Calculated properties

We ran r2SCAN meta-GGA on Ga2 Ru3 Sc1 (space group Cmmm, No. 65) and found that its intensity reflection coefficient at 450 nm is 46 %, its intensity reflection coefficient at 550 nm is 42 %, its intensity reflection coefficient at 633 nm is 42 % and its intensity reflection coefficient at 650 nm is 43 %.

We ran r2SCAN meta-GGA on P1 Pd8 Te2 (space group C2/m, No. 12) and found that its intensity reflection coefficient at 450 nm is 43 %, its intensity reflection coefficient at 550 nm is 46 %, its intensity reflection coefficient at 633 nm is 51 % and its intensity reflection coefficient at 650 nm is 51 %.

When Bi1 Pd8 Pt2 (space group C2/m, No. 12) is calculated with r2SCAN meta-GGA, the intensity reflection coefficient at 450 nm is 62 %, the intensity reflection coefficient at 550 nm is 66 %, the intensity reflection coefficient at 633 nm is 69 % and the intensity reflection coefficient at 650 nm is 70 %.

We ran r2SCAN meta-GGA on Fe5 Ni3 (space group Fmmm, No. 69) and found that its intensity reflection coefficient at 450 nm is 57 %, its intensity reflection coefficient at 550 nm is 60 %, its intensity reflection coefficient at 633 nm is 60 % and its intensity reflection coefficient at 650 nm is 60 %.

When Sc4OsGa3 (space group P4/mmm) is calculated with r2SCAN meta-GGA, the intensity reflection coefficient at 450 nm is 56 %, the intensity reflection coefficient at 550 nm is 56 %, the intensity reflection coefficient at 633 nm is 57 % and the intensity reflection coefficient at 650 nm is 57 %.

When Ca2 Ge1 Rh2 (space group Fdd2, No. 43) is calculated with r2SCAN meta-GGA, the intensity reflection coefficient at 450 nm is 46 %, the intensity reflection coefficient at 550 nm is 47 %, the intensity reflection coefficient at 633 nm is 51 % and the intensity reflection coefficient at 650 nm is 52 %.

We ran r2SCAN meta-GGA on Au1 Pb1 Sm1 (space group P6<sub>3</sub>/mmc, No. 194) and found that its intensity reflection coefficient at 450 nm is 50 %, its intensity reflection coefficient at 550 nm is 50 %, its intensity reflection coefficient at 633 nm is 53 % and its intensity reflection coefficient at 650 nm is 53 %.

When Ba2 Cu1 Pd6 Sb1 (space group C2/m, No. 12) is calculated with r2SCAN meta-GGA, the intensity reflection coefficient at 450 nm is 51 %, the intensity reflection coefficient at 550 nm is 54 %, the intensity reflection coefficient at 633 nm is 51 % and the intensity reflection coefficient at 650 nm is 51 %.

We ran r2SCAN meta-GGA on P2 Ru4 Y1 (space group P4<sub>2</sub>/mnm, No. 136) and found that its intensity reflection coefficient at 450 nm is 55 %, its intensity reflection coefficient at 550 nm is 59 %, its intensity reflection coefficient at 633 nm is 62 % and its intensity reflection coefficient at 650 nm is 62 %.

We ran r2SCAN meta-GGA on Pd2 Rh1 Sc8 (space group C2/m, No. 12) and found that its intensity reflection coefficient at 450 nm is 39 %, its intensity reflection coefficient at 550 nm is 47 %, its intensity reflection coefficient at 633 nm is 52 % and its intensity reflection coefficient at 650 nm is 52 %.

We ran r2SCAN meta-GGA on B1 Hf2 Sb1 (space group P6<sub>3</sub>/mmc, No. 194) and found that its intensity reflection coefficient at 450 nm is 40 %, its intensity reflection coefficient at 550 nm is 56 %, its intensity reflection coefficient at 633 nm is 56 % and its intensity reflection coefficient at 650 nm is 56 %.

We ran r2SCAN meta-GGA on Al2 Co2 Ge1 (space group P-3m1, No. 164) and found that its intensity reflection coefficient at 450 nm is 35 %, its intensity reflection coefficient at 550 nm is 40 %, its intensity reflection coefficient at 633 nm is 44 % and its intensity reflection coefficient at 650 nm is 43 %.

We ran r2SCAN meta-GGA on YScAgGa (space group F-43m) and found that its intensity reflection coefficient at 450 nm is 43 %, its intensity reflection coefficient at 550 nm is 44 %, its intensity reflection coefficient at 633 nm is 49 % and its intensity reflection coefficient at 650 nm is 50 %.

We ran r²SCAN+rVV10 on Bi1 Ca2 (space group P4/nmm, No. 129) and found that its intensity reflection coefficient at 450 nm is 41 %, its intensity reflection coefficient at 550 nm is 35 %, its intensity reflection coefficient at 633 nm is 33 % and its intensity reflection coefficient at 650 nm is 32 %.

We ran r2SCAN meta-GGA on Sr5 Y1 Zn6 (space group Cmmm, No. 65) and found that its intensity reflection coefficient at 450 nm is 60 %, its intensity reflection coefficient at 550 nm is 56 %, its intensity reflection coefficient at 633 nm is 52 % and its intensity reflection coefficient at 650 nm is 52 %.

We ran r²SCAN+rVV10 on As1 Se2 Sn3 (space group C2/c, No. 15) and found that its intensity reflection coefficient at 450 nm is 66 %, its intensity reflection coefficient at 550 nm is 71 %, its intensity reflection coefficient at 633 nm is 65 % and its intensity reflection coefficient at 650 nm is 64 %.

We ran r2SCAN meta-GGA on P2 Rh2 Y1 (space group P4/nmm, No. 129) and found that its intensity reflection coefficient at 450 nm is 44 %, its intensity reflection coefficient at 550 nm is 47 %, its intensity reflection coefficient at 633 nm is 47 % and its intensity reflection coefficient at 650 nm is 49 %.

When Ru1 Ti1 Zr1 (space group Imma, No. 74) is calculated with r2SCAN meta-GGA, the intensity reflection coefficient at 450 nm is 57 %, the intensity reflection coefficient at 550 nm is 57 %, the intensity reflection coefficient at 633 nm is 58 % and the intensity reflection coefficient at 650 nm is 58 %.

We ran r2SCAN meta-GGA on Se1 Ti1 (space group P-6m2, No. 187) and found that its intensity reflection coefficient at 450 nm is 44 %, its intensity reflection coefficient at 550 nm is 49 %, its intensity reflection coefficient at 633 nm is 47 % and its intensity reflection coefficient at 650 nm is 47 %.

We ran r2SCAN meta-GGA on Al3 Au1 Ca2 Ga4 (space group P-4m2, No. 115) and found that its intensity reflection coefficient at 450 nm is 64 %, its intensity reflection coefficient at 550 nm is 56 %, its intensity reflection coefficient at 633 nm is 55 % and its intensity reflection coefficient at 650 nm is 56 %.

We ran r2SCAN meta-GGA on Ca4InSi3 (space group Pmm2) and found that its intensity reflection coefficient at 450 nm is 46 %, its intensity reflection coefficient at 550 nm is 41 %, its intensity reflection coefficient at 633 nm is 39 % and its intensity reflection coefficient at 650 nm is 39 %.

When La5AuIn2 (space group Pbam) is calculated with r2SCAN meta-GGA, the intensity reflection coefficient at 450 nm is 53 %, the intensity reflection coefficient at 550 nm is 58 %, the intensity reflection coefficient at 633 nm is 61 % and the intensity reflection coefficient at 650 nm is 61 %.

We ran r2SCAN meta-GGA on Al10 Pr1 Ru2 (space group Cmcm, No. 63) and found that its intensity reflection coefficient at 450 nm is 57 %, its intensity reflection coefficient at 550 nm is 59 %, its intensity reflection coefficient at 633 nm is 58 % and its intensity reflection coefficient at 650 nm is 58 %.

We ran r2SCAN meta-GGA on Fe4 Mo1 Ni1 (space group F-43m, No. 216) and found that its intensity reflection coefficient at 450 nm is 60 %, its intensity reflection coefficient at 550 nm is 58 %, its intensity reflection coefficient at 633 nm is 59 % and its intensity reflection coefficient at 650 nm is 60 %.

When Ag1 Ga4 Zn4 (space group I4/mmm, No. 139) is calculated with r2SCAN meta-GGA, the intensity reflection coefficient at 450 nm is 88 %, the intensity reflection coefficient at 550 nm is 86 %, the intensity reflection coefficient at 633 nm is 86 % and the intensity reflection coefficient at 650 nm is 86 %.

When Eu2NH (space group R-3m) is calculated with r2SCAN meta-GGA, the intensity reflection coefficient at 450 nm is 21 %, the intensity reflection coefficient at 550 nm is 15 %, the intensity reflection coefficient at 633 nm is 11 % and the intensity reflection coefficient at 650 nm is 13 %.

We ran r2SCAN meta-GGA on BaPd8P4 (space group I4/m) and found that its intensity reflection coefficient at 450 nm is 41 %, its intensity reflection coefficient at 550 nm is 57 %, its intensity reflection coefficient at 633 nm is 60 % and its intensity reflection coefficient at 650 nm is 61 %.

We ran r2SCAN meta-GGA on CaPdGe3 (space group P2/m) and found that its intensity reflection coefficient at 450 nm is 51 %, its intensity reflection coefficient at 550 nm is 49 %, its intensity reflection coefficient at 633 nm is 49 % and its intensity reflection coefficient at 650 nm is 50 %.

We ran r2SCAN meta-GGA on La2Pd2Ga3 (space group C2/m) and found that its intensity reflection coefficient at 450 nm is 53 %, its intensity reflection coefficient at 550 nm is 57 %, its intensity reflection coefficient at 633 nm is 60 % and its intensity reflection coefficient at 650 nm is 61 %.

We ran r2SCAN meta-GGA on HfNbGeC (space group P-3m1) and found that its intensity reflection coefficient at 450 nm is 49 %, its intensity reflection coefficient at 550 nm is 50 %, its intensity reflection coefficient at 633 nm is 49 % and its intensity reflection coefficient at 650 nm is 49 %.

We ran r2SCAN meta-GGA on Ge3 La2 Pd1 Pt4 (space group P-4m2, No. 115) and found that its intensity reflection coefficient at 450 nm is 42 %, its intensity reflection coefficient at 550 nm is 50 %, its intensity reflection coefficient at 633 nm is 51 % and its intensity reflection coefficient at 650 nm is 52 %.

When Ca2HfIr4Ge3 (space group P-4m2) is calculated with r2SCAN meta-GGA, the intensity reflection coefficient at 450 nm is 45 %, the intensity reflection coefficient at 550 nm is 46 %, the intensity reflection coefficient at 633 nm is 50 % and the intensity reflection coefficient at 650 nm is 50 %.